r2SCAN+rVV10 gives SrCO3(101) covered by polar orthorhombic ZrO2(100) a work of separation W_sep of 1.11 J/m², a smallest cross-interface atomic separation of 2.29 Å and an interface dipole of 2.15 eV.
r2SCAN+rVV10 predicts that triclinic ZnIn2SeS3 [No. 1] (at 600 K) has a median mean free path of heat-carrying phonons of 47 nm, a median phonon group velocity (heat-carrying modes) of 2.2 km s⁻¹ and a median lifetime of heat-carrying phonons of 20 ps.
PBE0 gives monoclinic AgTaI6 [No. 12] (remark: doubtful) a calculated E_g (direct) of 1.579 eV.
PET-MAD-S 1.6 (machine-learned potential) predicts that Pb3GeS4 [Pmn21] (remark: without LO-TO splitting) has a top zone-centre optical mode of 251 cm⁻¹.